Computed values

crystal & symmetry & theory & result \\
\hline
SrSiO$_3$ & Pna2$_1$ & DFT (PBEsol) & conventional cell volume (20 atoms) 338.7 Å³ \\
ThOI$_2$ & Cm & BEEF-vdW & conventional cell volume (Z = 2) 248.8 Å³ \\